Simulation summary

MgPdZn₂ [I4/mmm] by DFT-r2SCAN -> net magnetic moment 0.00 μB/formula unit
Mn3PtBe [R3m] by DFT-r2SCAN -> net moment 3.51 μB/formula unit
LaCdCr3O7 [Cmm2] by DFT-r2SCAN (remark: another spin order may be lower) -> total spin moment 9.0 μB per formula unit
LiZn2BO4 [I-42m] by DFT-r2SCAN -> total spin moment 0.00 μB/formula unit
Gd₂O₃ [Ia3̄] by revPBE -> magnetic moment 0.00 μB/formula unit
cubic YOF [F4̄3m] by DFT-r2SCAN -> magnetic moment 0.00 μB/formula unit
CaMn₂PN₄ [I4̄2m] by DFT-r2SCAN -> total magnetic moment per formula unit 0.00 μB
LuVO₃ perovskite by r²SCAN+U -> magnetic moment per formula unit 2.0 μB
B2 ThTe by DFT-r2SCAN -> magnetic moment 0.00 μB per formula unit
CuCl₃ [C2/m] by PBEsol+SOC (remark: not the ground state) -> magnetic moment 1.98 μB per formula unit
Sc₃MoN₅ [P1̄] by DFT-r2SCAN -> total spin moment 0.00 μB per formula unit
L12 PtNi₃ by DFT-r2SCAN -> total spin moment per formula unit 2.83 μB
La₄PoO₄Se [P4/mmm] by r²SCAN+rVV10 -> magnetic moment 0.00 μB per formula unit
Gd₂O₂Se [P3̄m1] by DFT-r2SCAN -> total magnetic moment 0.00 μB/formula unit
SrTi₂Nb₂O₆ [P4/mmm] by DFT-r2SCAN -> total spin moment 0.00 μB per formula unit
LaIr₄Ge₆ [I4̄2m] by DFT-r2SCAN -> total spin moment per formula unit 0.00 μB
Li₈AgTa₇O₂₄ [P1] by DFT-r2SCAN (remark: the magnetic order is undecided) -> M_tot 2.0 μB per formula unit
Ir₂Zn₃Sn₅ [C2/c] by DFT-r2SCAN -> total magnetic moment 0.00 μB per formula unit
Fe₂SeTe [P4mm] by DFT (LDA) (remark: other calculations of this phase find no net moment) -> magnetic moment 4.22 μB per formula unit
AcFe₂Ge₂ [I4/mmm] by DFT-r2SCAN -> net magnetic moment 0.00 μB/formula unit
BiCuP₂Se₆ [P3̄1c] by r²SCAN+rVV10 -> total magnetic moment per formula unit 0.00 μB
Co5B2Si [I4/mcm] by DFT-PBE -> magnetic moment 2.25 μB per formula unit
Ti4Cu3Ag3 [Amm2] by r²SCAN+D3(BJ)-ATM (remark: not the ground state) -> total magnetic moment per formula unit 3.19 μB
CsEuS₂ [R3̄m] by DFT-r2SCAN -> total spin moment 6.0 μB/formula unit
Ca2Hf3O8 [P-1] by DFT-HSE06 -> net moment per formula unit 0.00 μB
Heusler MnPd₂Sb [Fm3̄m] by DFT-r2SCAN -> net magnetisation per formula unit 4.47 μB
CuZnV₂O₆ [P1̄] by r²SCAN+U (remark: the magnetic order is undecided) -> magnetic moment 1.0 μB per formula unit
Mn2CoNi12 [C2/m] by DFT-r2SCAN (remark: another spin order may be lower) -> magnetic moment per formula unit 17.33 μB
Ti3Pd4 [Cmcm] by DFT-r2SCAN (remark: the magnetic order is undecided) -> magnetic moment per formula unit 0.00 μB
Ni₃Ti₃Te₂O₁₆ [Cm] by r²SCAN+U -> M_tot 4.00 μB per formula unit
MnMoP₂ [P6₃/mmc] by PBEsol+SOC (remark: other calculations of this phase find no net moment) -> magnetic moment 1.42 μB/formula unit
Ac₂NiCoO₆ [Fm3̄m] by DFT-r2SCAN -> magnetic moment 3.0 μB per formula unit